DFT results

Task: estimate the r²SCAN+rVV10, against HSE06's band edges result for the point defect Tl(B) in h-boron nitride.
Answer: E_C − E_D 4.50 eV, defect acceptor level above the valence band edge 3.14 eV and deepest defect level measured from the nearest band edge 2.38 eV

Task: estimate the r²SCAN, against HSE06's band edges result for Cr on Si's site in 8H-SiC (P63mc).
Answer: E_C − E_D 2.14 eV, deepest defect level measured from the nearest band edge 0.52 eV, defect-related photoluminescence (PL) peak energy 1.82 eV and classical capture barrier 2.63 eV